RbNdMo2O8 [Pbcn], Nd on Mo's site by r²SCAN with HSE06 band edges (remark: 4f levels left out) => transition level above valence band (+3/+2) 0.78 eV, transition level below conduction band (+3/+2) 4.35 eV, transition level above valence band (+2/+1) 1.46 eV, transition level below conduction band (+2/+1) 3.67 eV, transition level above valence band (+1/0) 1.58 eV, transition level below conduction band (+1/0) 3.55 eV
Ge2VF8 [P-1] by r²SCAN+U+rVV10 => energy above hull 121 meV/atom, density 3.56 g/cm³
Sr4PdBi2Sb2 [C2/m] by r²SCAN+rVV10 => field gradient Vzz (Sb) 14.3 ×10²¹ V/m², field gradient's asymmetry (Sb) 0.32, quadrupole coupling size (Sb) 188 MHz, highest NQR line (Sb) 55.3 MHz
La₃PtTe₂, thin film exposing the (100) face, thickness t ≈ 9 Å (ordered-cell indices) by MS1 => computed band gap 0.00 eV